formula & theory & mean free path of electrons at 300 K in r2SCAN [nm] \\
\hline
α-AlTi$_{3}$C$_{2}$ & phonons alone in r²SCAN, at 300 K & 12.2 \\